| crystal | space group | theory | bulk modulus [GPa] |
|---|---|---|---|
| Hf3NiRh2InAl2 | Amm2, orthorhombic | r2SCAN | 158 |
| In6Se5S | P3m1, trigonal | PET-OMAD-S+D3(BJ) (machine-learned potential) | 36 |
| Ta2VMo3 | P4/mmm, tetragonal | r2SCAN | 238 |
| Y2PdGe | Amm2, orthorhombic | r2SCAN | 86 |